First-principles data

Formula, Space group, Theory, Average volume per atom [A^3/atom]
Ca(OH)Cl·5H2O, "P1, no. 1", r2SCAN+D3, 10